r²SCAN+rVV10 with HSE06 band edges run on cubic PtP2(100)/PbFCl-type LaSF(001) finished: valence offset (film less substrate) = 1.87 eV, conduction offset (film less substrate) = 1.28 eV
r²SCAN+rVV10 with HSE06 band edges run on rhombohedral RbHoSe2(0001)/hexagonal MoTe2(0001) (remark: 4f levels left out) finished: valence offset (film less substrate) = 0.849 eV, conduction offset (film less substrate) = 2.20 eV
r²SCAN+rVV10 with HSE06 band edges run on cubic Ge(111)/monoclinic GeS2(001) finished: valence offset (film less substrate) = 2.34 eV, conduction offset (film less substrate) = -0.447 eV
r²SCAN+rVV10 with HSE06 band edges run on monoclinic As2Te3(001)/cubic ZnS(100) finished: valence offset (film less substrate) = 0.71 eV, conduction offset (film less substrate) = -2.03 eV
r²SCAN+rVV10 with HSE06 band edges run on Fm-3m PbS(110) on C2/m BaBiO3(10-1) finished: valence offset (film less substrate) = 0.733 eV, conduction offset (film less substrate) = 0.588 eV
r²SCAN+rVV10 with HSE06 band edges run on I4/mmm Ca4P2O(001) on Pbcn CaB2O4(101) finished: valence offset (film less substrate) = 4.22 eV, conduction offset (film less substrate) = -0.967 eV
r²SCAN+rVV10 with HSE06 band edges run on monoclinic HgCdO2(11-1)/monoclinic La2SiO5(100) finished: valence offset (film less substrate) = 0.01 eV, conduction offset (film less substrate) = -4.38 eV
r²SCAN+rVV10 with HSE06 band edges run on NaCl-type LiI(100)/hexagonal MoTe2(0001) finished: valence offset (film less substrate) = -1.04 eV, conduction offset (film less substrate) = 2.72 eV
r²SCAN+rVV10 with HSE06 band edges run on hexagonal WS2(0001)/rhombohedral RbLaS2(0001) finished: valence offset (film less substrate) = -0.76 eV, conduction offset (film less substrate) = -2.69 eV
r²SCAN+rVV10 with HSE06 band edges run on cubic ScN(100)/hexagonal BN(0001) finished: valence offset (film less substrate) = 2.97 eV, conduction offset (film less substrate) = -1.62 eV
r²SCAN+rVV10 with HSE06 band edges run on orthorhombic LaYO3(001)/cubic CdSe(110) finished: valence offset (film less substrate) = -0.838 eV, conduction offset (film less substrate) = 4.13 eV
r²SCAN+rVV10 with HSE06 band edges run on rhombohedral InF3(10-11)/rhombohedral CaPdF6(10-11), lattice match 3 finished: valence offset (film less substrate) = -1.70 eV, conduction offset (film less substrate) = 0.305 eV
r²SCAN+rVV10 with HSE06 band edges run on scheelite-type CaWO4(001)/cubic LaAlO3(100) finished: valence offset (film less substrate) = -1.25 eV, conduction offset (film less substrate) = -0.53 eV
r²SCAN+rVV10 with HSE06 band edges run on tetragonal Zn3P2(101)/α-GaGeTe(0001) finished: valence offset (film less substrate) = 0.52 eV, conduction offset (film less substrate) = 0.89 eV
r²SCAN+rVV10 with HSE06 band edges run on cubic NaCl(100)/orthorhombic Ag2SO4(011), lattice match 2 finished: valence offset (film less substrate) = -1.08 eV, conduction offset (film less substrate) = 2.44 eV
r²SCAN+rVV10 with HSE06 band edges run on Fddd Sc2Se3(001) on Fd-3m Ge(110) finished: valence offset (film less substrate) = -1.28 eV, conduction offset (film less substrate) = -0.706 eV
r²SCAN+rVV10 with HSE06 band edges run on tetragonal BPO4(100)/cubic AgCl(110) finished: valence offset (film less substrate) = -5.52 eV, conduction offset (film less substrate) = 1.76 eV
r²SCAN+rVV10 with HSE06 band edges run on monoclinic NiWO4(010)/monoclinic MgWO4(010) finished: valence offset (film less substrate) = 0.866 eV, conduction offset (film less substrate) = -0.0609 eV
r²SCAN+rVV10 with HSE06 band edges run on trigonal SiO2(10-10)/trigonal Pr2O3(01-11) (remark: 4f levels left out) finished: valence offset (film less substrate) = -1.47 eV, conduction offset (film less substrate) = 1.20 eV
r²SCAN+rVV10 with HSE06 band edges run on α-CaF2(111)/trigonal CaMg2As2(0001) finished: valence offset (film less substrate) = -6.82 eV, conduction offset (film less substrate) = 0.83 eV
hybrid DFT (HSE06) run on cubic CdS(110)/tetragonal CdGeAs2(110) (remark: not checked against measurements) finished: valence offset (film less substrate) = -1.40 eV, conduction offset (film less substrate) = 0.25 eV
r²SCAN+rVV10 with HSE06 band edges run on half-Heusler LiAlSi(110)/cubic CsBr(110) finished: valence offset (film less substrate) = 3.46 eV, conduction offset (film less substrate) = -1.64 eV
r²SCAN+rVV10 with HSE06 band edges run on trirutile ZnSb2O6(100)/cubic CsH(100) finished: valence offset (film less substrate) = -3.44 eV, conduction offset (film less substrate) = -3.85 eV
r²SCAN+rVV10 with HSE06 band edges run on cubic ZnSe(110)/orthorhombic KO(110) finished: valence offset (film less substrate) = -0.53 eV, conduction offset (film less substrate) = -2.43 eV
r²SCAN+rVV10 with HSE06 band edges run on orthorhombic SiS2(010)/cubic BaO(100) finished: valence offset (film less substrate) = -2.69 eV, conduction offset (film less substrate) = -2.04 eV
r²SCAN+rVV10 with HSE06 band edges run on cubic BP(111)B/hexagonal InN(11-20) finished: valence offset (film less substrate) = 0.551 eV, conduction offset (film less substrate) = 1.82 eV
hybrid DFT (HSE06) run on B3 AlSb(110)/tetragonal InGaSb2(100) [zincblende (110)], lattice match 2 (remark: not checked against measurements) finished: valence offset (film less substrate) = -0.59 eV, conduction offset (film less substrate) = 0.85 eV
r²SCAN+rVV10 with HSE06 band edges run on trigonal Hf2N2S(0001)/zircon-type YVO4(100) finished: valence offset (film less substrate) = 3.11 eV, conduction offset (film less substrate) = 0.406 eV
r²SCAN+rVV10 with HSE06 band edges run on R3m KBrO3(11-20) on P-3m1 CaMg2As2(0001) finished: valence offset (film less substrate) = -3.82 eV, conduction offset (film less substrate) = -0.880 eV
r²SCAN+rVV10 with HSE06 band edges run on R-3 ZnTiO3(0001) on F-43m GaSb(111)A finished: valence offset (film less substrate) = -3.45 eV, conduction offset (film less substrate) = 0.694 eV
r²SCAN+rVV10 with HSE06 band edges run on t-ZrO2(001)/4H SiC(11-20) finished: valence offset (film less substrate) = -2.97 eV, conduction offset (film less substrate) = -0.42 eV
r²SCAN+rVV10 with HSE06 band edges run on orthorhombic In4Se3(100)/tetragonal AlGaAs2(001) [zincblende (100)], lattice match 2 finished: valence offset (film less substrate) = 0.494 eV, conduction offset (film less substrate) = -0.633 eV